| crystal | symmetry | system | functional | result |
|---|---|---|---|---|
| Ag5Al | P4/mmm | -0.75% uniaxial strain along [100] | DFT-PBEsol | density of states within about 0.2 eV of the Fermi level 0.286 states/eV per atom; energy relative to the unstrained cell 0.241 meV/atom; uniaxial stress, positive in tension -0.857 GPa |
| Pd₃AsSe | #12 | - | DFT-HSE06 | density of states within about 0.2 eV of the Fermi level 0.444 states/eV per atom |
| Co₂Rh₅Ir₂ | #12 | - | DFT-r2SCAN | electrons per atom (filled shells, Co 3d) 7.6; band centre from the Fermi level (filled shells, Co 3d) -2.79 eV; electrons per atom (filled shells, Rh 4d) 8.2; band centre from the Fermi level (filled shells, Rh 4d) -3.15 eV; electrons per atom (filled shells, Ir 5d) 7.9; band centre from the Fermi level (filled shells, Ir 5d) -3.71 eV |
| ordered Ge₀.₇₅Si₀.₂₅O₂ | #154 | - | DFT-r2SCAN | mean static permittivity 5.5; mean polar phonon 75 meV; mean phonon 57 meV |